First-principles data

GGA-PBEsol gives Fr2KBiH2F4 (I4/mmm) a conventional cell volume of 440.9 Å³ and a number of atoms in the cell of 20.
r²SCAN predicts that Ti4Nb9 (I4/m) has a volume of the unit cell of 459.9 Å³, a number of atoms in the cell of 26 and a volume per atom of 17.69 Å³.
GGA-PBEsol gives GaAlO3 (Cm) a volume of the conventional unit cell of 200.0 Å³ and a number of formula units Z of 4.
GGA-PBEsol predicts that Mg2Pb2S2TeSe (Pm) has a volume of the unit cell of 246.0 Å³ and a number of atoms in the cell of 8.
PET-MAD-S 1.6 (machine-learned potential) predicts that In2GaSb3 (Imm2) has a unit cell volume (Z = 2) of 394.3 Å³.
GGA-PBE gives HfSnTeSSe2 (P1) a unit cell volume (6 atoms) of 215.0 Å³.
vdW-DF3-opt2 predicts that La2InSbTe6 (Cm) has a cell volume V (Z = 2) of 726.5 Å³ and a volume per atom of 36.32 Å³.
GFN1-xTB (tight binding) gives B1 gallium(III) arsenide a volume of the conventional unit cell of 157.2 Å³ and a number of atoms in the cell of 8.
r2SCAN+rVV10 gives Tl2I3Br (Cmcm) a unit cell volume of 990.5 Å³, a number of formula units Z of 4 and a volume per atom of 41.27 Å³.
r2SCAN+D4 predicts that Cu4Zn3As2 (I4/mmm) has a unit-cell volume of 252.5 Å³, a number of formula units Z of 2 and a volume per atom of 14.03 Å³.
GGA-PBEsol predicts that CoNi2Si6 (P-3m1) has a unit cell volume (Z = 1) of 114.5 Å³ and a volume per atom of 12.73 Å³.
GFN1-xTB (tight binding) predicts that Mo4S7Se (Cm) (remark: doubtful: it relaxed to a cell whose proportions differ from the given one's by over 8%) has a cell volume V of 436.8 Å³ and a number of formula units Z of 2.
PET-OMat-S (machine-learned potential) predicts that Li7SbO6 (R3) has a volume of the conventional unit cell (hexagonal axes) of 399.3 Å³ and a number of formula units Z of 3.
HSE predicts that Rb2AuBr7 (I4/mmm) has a volume of the unit cell (20 atoms) of 763.6 Å³.
r²SCAN gives Pt2Zn2Ga (P-3m1) a unit cell volume of 80.81 Å³ and a number of atoms in the cell of 5.
vdW-DF3-opt2 gives W3VGeSi7 (P4mm) a unit cell volume (12 atoms) of 163.7 Å³.